DFT results

crystal & symmetry & theory & remark & result \\
\hline
TlBiSTe & No. 160 & SevenNet-0 (machine-learned potential) & - & unit cell volume (hexagonal axes, 12 atoms) 387.3 Å³ \\
Ti$_2$MoRu & No. 225 & DFT (r2SCAN) & - & unit cell volume 239.5 Å³; number of atoms in the cell 16 \\
TaV$_2$N & No. 12 & DFT (PBEsol) & - & unit cell volume 97.58 Å³; number of formula units Z 2 \\
Fe$_6$IrSi & No. 123 & DFT (r2SCAN) & - & unit cell volume (Z = 1) 96.72 Å³ \\
Ga8P7Sb & Cm & SevenNet-0 (machine-learned potential) & - & unit cell volume 694.0 Å³; number of formula units Z 2 \\
In$_2$O$_3$ & No. 58 & DFT (r2SCAN) & - & unit cell volume (Z = 2) 179.7 Å³ \\
RuIrGa$_2$ & No. 123 & DFT (PBEsol) & - & unit cell volume 54.12 Å³; number of formula units Z 1; volume per atom 13.53 Å³ \\
CuAu-type InGaP$_2$ & - & DFT (LDA) & - & unit cell volume 88.83 Å³; number of formula units Z 1 \\
Ti$_4$C$_2$AsP & No. 187 & PET-OMAD-S (machine-learned potential) & - & unit cell volume 100.4 Å³; number of atoms in the cell 8; volume per atom 12.55 Å³ \\
TiSiO$_4$ & No. 109 & LDA+U & - & unit cell volume 216.7 Å³; number of formula units Z 4 \\
SrAuZn$_2$Al & No. 107 & DFT (r2SCAN) & - & unit cell volume 210.3 Å³; number of atoms in the cell 10 \\
Sn$_3$S$_5$Se & No. 156 & PBE+D3(BJ) & doubtful & unit cell volume 207.2 Å³; number of formula units Z 1 \\
demicheleite-(I) (BiSI) & - & PET-OMAD-S+D3(BJ) (machine-learned potential) & - & unit cell volume (12 atoms) 326.9 Å³; volume per atom 27.25 Å³ \\
magnesium cadmium tungsten oxide Mg2CdWO6 & Imm2, #44 & SevenNet-0 (machine-learned potential) & - & unit cell volume 316.9 Å³; number of atoms in the cell 20 \\
Hg$_2$HfCl$_6$ & No. 2 & rev-vdW-DF2 & - & unit cell volume (Z = 1) 234.5 Å³ \\
BaCo$_2$F$_6$ & No. 225 & hybrid DFT (HSE06) & - & unit cell volume 535.3 Å³; number of atoms in the cell 36; volume per atom 14.87 Å³ \\